Calculated properties

Calculations on orthorhombic Ge2Ni8P in No. 71 with r2SCAN yield a reflectance (450 nm) of 46 %, a reflectance (550 nm) of 56 %, a reflectance (633 nm) of 60 % and a reflectance (650 nm) of 61 %.

Calculations on AgGaAt4 in I-4 with r2SCAN+rVV10 yield an electrons per atom (filled shells, Ag 4d) of 9.9, a band centre from the valence band top (filled shells, Ag 4d) of -3.01 eV, an electrons per atom (filled shells, Ga 4s) of 1.2, a band centre from the valence band top (filled shells, Ga 4s) of -6.45 eV, an electrons per atom (filled shells, Ga 4p) of 1.8 and a band centre from the valence band top (filled shells, Ga 4p) of -4.75 eV.

Calculations on orthorhombic MoO8Sc2Zr in No. 65 with r2SCAN with spin–orbit coupling yield a r2SCAN gap with the coupling of 1.93 eV.

With r2SCAN+rVV10 shifted to the HSE06 gap, we obtain for trigonal Bi4Se7Sn in No. 164 a calculated onset above band gap of 0.38 eV, an onset of direct absorption at 10 per μm of 1.56 eV, a direct absorption at 589 nm of 29 per μm and an efficiency of an ideal solar cell 0.5 μm thick by direct absorption of 19.5 %.

With LDA, we obtain for CsCl-type RuTi (+4.5% [001]/[110] shear strain) (remark: without LO-TO splitting) a highest zone-center phonon of 249 cm-1.

Calculations on triclinic BaO8V3 in No. 2 with HSE06 yield an electronic permittivity of 4.47, a refractive index of 2.12, a birefringence of 0.175, a reflectance below the gap of 0.128 and an electronic polarisability of 20.5 Å³ per formula unit.

Calculations on cubic InRh2Ti in No. 225 with r2SCAN yield a reflectance (450 nm) of 54 %, a reflectance (550 nm) of 42 %, a reflectance (633 nm) of 48 % and a reflectance (650 nm) of 49 %.

Calculations on a freestanding sheet of trigonal Bi2Pb2S5 in No. 164 (number of layers: 1) with HSE12 yield a surface electron affinity of 5.09 eV.

Calculations on a H interstitial defect (H_i) in orthorhombic strontium trisulfide in No. 41 (under the most favorable growth conditions for the defect) with r2SCAN+rVV10 with HSE06 band edges yield a formation energy with Fermi level at valence band top (charge +1) of 1.20 eV, a formation energy with Fermi level at valence band top (charge 0) of 1.27 eV and a formation energy with Fermi level at valence band top (charge -1) of 1.57 eV.

With r2SCAN, we obtain for tetragonal Fe3Pt12Zn in No. 123 a states at the Fermi level of 0.74 per eV per atom.

Calculations on HfTiWC2 in R3m with r2SCAN yield a volume of 12.5 Å³/atom.

Calculations on trigonal H6IrK2Li in No. 164 with r2SCAN yield an energy above hull of 0.0 meV/atom, a cohesive energy of 2.97 eV/atom, a density of 3.37 g/cm³ and a formation energy with spin-orbit coupling of -0.530 eV/atom.